Simulation summary

Task: estimate the r²SCAN+rVV10 result for nickel digermanide (space group Pnnm) (lattice fixed to that of PtGe₂).
Answer: average DOS within approximately ±0.2 eV of the Fermi level 0.467 states/eV per atom